DFT results

Formula	Symmetry	Functional	Result
ZrNbGa4	F-43m	DFT (PBEsol)	unit cell volume (24 atoms) 381.6 Å³
rock-salt NaF	Fm-3m	PBE+SOC	unit cell volume 104.8 Å³; number of atoms in the cell 8; volume per atom 13.10 Å³
double perovskite Ba2CaMoO6	-	r2SCAN+rVV10	unit cell volume 584.0 Å³; number of formula units Z 4
VSn2PtS8	P-3m1	rev-vdW-DF2	unit cell volume 246.6 Å³; number of formula units Z 1
HgBe2F6	C2/c	r2SCAN meta-GGA	unit cell volume 456.8 Å³; number of atoms in the cell 36
delta-tungsten mononitride	P-6m2	DFT (PBE)	unit cell volume 20.75 Å³; number of formula units Z 1
ordered Cd0.2Mg0.8Se0.2Te0.8	R-3m	MACE-MPA-0 (machine-learned potential)	unit cell volume (hexagonal axes, 30 atoms) 779.1 Å³; volume per atom 25.97 Å³
Y4IrI5	C2/m	DFT (PBEsol)	unit cell volume 655.4 Å³; number of atoms in the cell 20; volume per atom 32.77 Å³
IrCuSi2	C2/m	r2SCAN meta-GGA	unit cell volume (Z = 40) 2258 Å³
Zr2TiC	P-6m2	r2SCAN+SOC	unit cell volume 137.8 Å³; number of atoms in the cell 8
ordered In0.5Ga0.5As	P4/mmm	r2SCAN meta-GGA	unit cell volume (4 atoms) 84.63 Å³; volume per atom 21.16 Å³
SrHf2CoP4	R3m	r2SCAN+rVV10	unit cell volume (hexagonal axes, 48 atoms) 914.9 Å³
IrNi3Ge2Si2	Pm	DFT (PBE)	unit cell volume 218.0 Å³; number of atoms in the cell 16
ScInTiZnN	Pmmm	BEEF-vdW	unit cell volume 85.11 Å³; number of formula units Z 1
Mo6Cr7	R-3m	r2SCAN meta-GGA	unit cell volume (hexagonal axes, Z = 3) 525.2 Å³; volume per atom 13.47 Å³
AgAl	I4_1/amd	DFT (PBE)	unit cell volume (Z = 4) 135.9 Å³; volume per atom 16.99 Å³